Computed values

crystal, space group, functional, result
hexagonal As₂AuK₅, "P6₃/mmc, #194", r2SCAN+rVV10, unit cell volume 535.5 Å³; number of atoms in the cell 16; volume per atom 33.47 Å³
Co10FeCu, Cm, DFT (PBEsol), unit cell volume (24 atoms) 251.5 Å³; volume per atom 10.48 Å³
monoclinic O₄SnZr, "P2/c, #13", DFT (PBEsol), unit cell volume (Z = 2) 146.0 Å³
monoclinic GeMg₂O₆Si, "Cm, #8", rigid-ion Morse (force field), unit cell volume 197.9 Å³; number of formula units Z 2